We ran r²SCAN on a-Co<sub>0.58</sub>Hf<sub>0.19</sub>Nb<sub>0.17</sub>Ge<sub>0.06</sub> (remark: a learned potential made the glass) and found that its density is 10.420 g/cm³, its mean coordination number (MCN) is 12.335, its average bond length is 2.715 Å and its energy of formation is -0.080 eV atom⁻¹.
We ran r²SCAN+U on NaCuNi<sub>3</sub>O<sub>8</sub> (space group R-3m) (spin polarisation off) and found that its density is 4.16 g/cm³ and its DOS at the Fermi level is 0.40 per eV per atom.
We ran r²SCAN+rVV10 on Cd<sub>24</sub>Be<sub>7</sub>GaSe<sub>32</sub> (space group P-43m) and found that its density is 5.46 g/cm³, its energy relative to competing phases is 49 meV atom⁻¹, its E<sub>coh</sub> per atom is 3.04 eV atom⁻¹ and its DOS at the Fermi level is 0.09 per eV per atom.
We ran r²SCAN on GaNb2F11 (space group Ibam) and found that its density is 3.30 g/cm³.
We ran r²SCAN on La<sub>2</sub>Ni<sub>4</sub>Sb<sub>3</sub>P (space group P-4m2) and found that its density is 7.88 g/cm³.
When RbTi<sub>5</sub>O<sub>8</sub> (space group C2/m) is calculated with r²SCAN, the density is 4.53 g/cm³, the energy relative to competing phases is 54 meV atom⁻¹ and the E<sub>coh</sub> per atom is 6.34 eV atom⁻¹.
When HgCd<sub>4</sub>Te<sub>5</sub> (space group R3m) is calculated with r²SCAN+rVV10, the density is 6.18 g/cm³, the energy relative to competing phases is 2 meV atom⁻¹ and the E<sub>coh</sub> per atom is 2.30 eV atom⁻¹.
When NiPdO3 (space group R-3) is calculated with r²SCAN+U, the density is 6.86 g/cm³ and the energy relative to competing phases is -25 meV atom⁻¹.
We ran r²SCAN on ZnCoAl4O8 (space group F-43m) and found that its density is 4.526 g/cm³, its mean nearest-neighbour distance is 1.918 Å, its lattice parameter along the a axis is 8.086 Å and its average Zn-site bond length (4 nearest neighbors) is 1.949 Å.
We ran r²SCAN+U on NiWSiO6 (space group P312) and found that its density is 7.27 g/cm³ and its energy relative to competing phases is 152 meV atom⁻¹.
We ran r²SCAN+rVV10 on NiP2Se7 (space group P-3m1) and found that its density is 5.60 g/cm³, its energy relative to competing phases is 211 meV atom⁻¹, its E<sub>coh</sub> per atom is 3.04 eV atom⁻¹ and its DOS at the Fermi level is 0.47 per eV per atom.
When NbVO<sub>4</sub> (space group I4<sub>1</sub>md) is calculated with r²SCAN, the density is 5.22 g/cm³, the energy relative to competing phases is -28 meV atom⁻¹ and the E<sub>coh</sub> per atom is 6.54 eV atom⁻¹.
We ran r²SCAN on SrAlSiN<sub>3</sub> (space group P2<sub>1</sub>) and found that its density is 4.18 g/cm³, its energy relative to competing phases is 6 meV atom⁻¹ and its E<sub>coh</sub> per atom is 5.54 eV atom⁻¹. As measured, SrAlSiN3 (orthorhombic, Cmc21) has a density of 4.145 g/cm³ (calculated from X-ray cell).
When Sc<sub>2</sub>GeN (space group P6<sub>3</sub>/mmc) is calculated with r²SCAN, the density is 4.78 g/cm³, the energy relative to competing phases is 100 meV atom⁻¹, the E<sub>coh</sub> per atom is 5.62 eV atom⁻¹ and the DOS at the Fermi level is 0.27 per eV per atom.
We ran r²SCAN+rVV10 on AuTaSe (space group C2/m) and found that its density is 13.26 g/cm³, its energy relative to competing phases is 29 meV atom⁻¹, its E<sub>coh</sub> per atom is 5.45 eV atom⁻¹ and its DOS at the Fermi level is 0.36 per eV per atom.
We ran r²SCAN+U+rVV10 on YVI<sub>5</sub> (space group C2/m) and found that its density is 4.98 g/cm³ and its energy relative to competing phases is 77 meV atom⁻¹.